LiHg2TlO4 in No. 121
functional: LDA
conventional cell volume: 238.7 Å³
number of formula units Z: 2
volume per atom: 14.92 Å³

ScGa5N6 in P3m1
functional: PBEsol
conventional cell volume (Z = 1): 142.0 Å³

MnGeTe2 in R-3m
functional: PBE
conventional cell volume (hexagonal axes, 12 atoms): 307.4 Å³

CsBi3Se5 in No. 62
functional: rVV10
conventional cell volume (Z = 4): 1208 Å³

3C-silicon carbide in No. 216
functional: LDA
conventional cell volume: 81.73 Å³
number of atoms in the cell: 8

HfZr5In8 in No. 65
functional: PET-MAD-S 1.6 (machine-learned potential)
conventional cell volume: 659.1 Å³
number of formula units Z: 2

Sr2CdWO6 in No. 44
functional: SevenNet-0 (machine-learned potential)
conventional cell volume: 294.2 Å³
number of atoms in the cell: 20

Mn2Zn2N in No. 123
functional: LDA
conventional cell volume (Z = 1): 58.32 Å³

Ti4Ta4Se3S in I4mm
functional: rVV10
conventional cell volume: 451.1 Å³
number of atoms in the cell: 24

Co2CuAgAl4 in No. 21
functional: EAM (force field)
remark: doubtful: it relaxed to a cell whose proportions differ from the given one's by over 8%
conventional cell volume (16 atoms): 237.5 Å³

Bi3FeO6 in No. 36
functional: r2SCAN
conventional cell volume: 613.6 Å³
number of formula units Z: 4

Ba2ZnTeO6 in No. 225
functional: r2SCAN
conventional cell volume (Z = 4): 540.8 Å³
volume per atom: 13.52 Å³

Cs3CdBr6 in No. 36
functional: r²SCAN+rVV10
conventional cell volume: 1746 Å³
number of formula units Z: 4

CaY3Al8 in No. 160
functional: r2SCAN
conventional cell volume (hexagonal axes, Z = 3): 734.0 Å³

BaCN2 (barium cyanamide) in No. 12
functional: PET-OMAD-S (machine-learned potential)
conventional cell volume: 160.5 Å³
number of formula units Z: 2

RbNa2Bi in Pmmn
functional: r²SCAN+rVV10
conventional cell volume: 297.8 Å³
number of formula units Z: 2
volume per atom: 37.22 Å³